Calculated properties

With r2SCAN meta-GGA, we obtain for the (010) facet of CoSbSe (space group Pbca) (no spin) a surface formation energy of 0.8 J/m2.

Calculations on the (110) surface of Mg3Ti2Al18 (space group Fd-3m) (ending in 1.5 Al (out of 5 Al) over half a plane of MgTi, 2 Al, 3.5 Al (out of 5 Al) and Mg2TiAl4) with r2SCAN meta-GGA yield a surface formation energy of 1.4 J/m2.